DFT results

[r2SCAN+rVV10] Al(111)/monolayer PdSe2 junction (remark: the sheet didn't stay whole): unrelaxed work of separation = 1.96 J/m², spacing = 2.26 Å, work function of the contact = 4.12 eV, change of vacuum level on adding the sheet = 0.948 eV
[r2SCAN+rVV10] P42/mnm SnO2(110) on P3121 BiPO4(10-10): shortest distance across = 2.08 Å
[r2SCAN] cubic TiMnFeSn (space group F-43m): net magnetic moment = 1.2 μB per atom
[r2SCAN with HSE06 band edges] Ga2Si2O7 (space group P21/c), O vacancy, site 4e at 0.3 0.51 0.15 (remark: further charges may be stable): transition level above valence band (+2/0) = 3.27 eV, transition level below conduction band (+2/0) = 2.56 eV
[r2SCAN + SOC] rhombohedral KBi2SbO6 (space group R3): valence spin splitting = 24 meV, valence spin splitting coefficient α = 0.14 eV Å, conduction spin splitting = 550 meV
[r2SCAN] cubic ScB3N4 (space group P-43m), ordered P-43m structure: onset of strong absorption (10 per μm) = 4.090 eV, reflectance at 589 nm = 18.70 %, refractive index at 589 nm = 2.524, extinction coefficient at 589 nm = 0.000, refractive index at 193 nm = 2.362, extinction coefficient at 193 nm = 1.156
[r2SCAN] LaY2AlN (space group P4/mmm): colour CIELAB (L*) = 77, colour CIELAB (a*) = 0.00, colour CIELAB (b*) = 0.00, colour CIELAB (C*) = 0.00
[r2SCAN+rVV10] Fm-3m ScS(100) on P63/mmc Ti2InN(0001): work of separation = 2.45 J/m², shortest distance across = 2.52 Å, contact potential = -2.09 eV